First-principles data

NaAl2S3I (space group Cm) (-2.25% biaxial strain in the (001) plane) was studied in DFT-r2SCAN, where its distance from sodium to the furthest atom in its first coordination sphere equals 2.791 angstrom and its relative change in the (001) interplanar spacing equals 1.515 %.